First-principles data

With r2SCAN with HSE06 band edges, we obtain for largely disordered Ni3Hf on amorphous ZrO2 with 2 O/nm² between them (remark: a learned potential made the glass; doubtful) a p-type Schottky barrier height of 3.935 eV.

With r2SCAN+rVV10 with HSE06 band edges, we obtain for the hexagonal CuS(0001)/rhombohedral Bi2Se3(0001) contact (remark: this method failed a lab check: a barrier's change between two metals on one substrate) a p-type Schottky barrier height of 1.05 eV.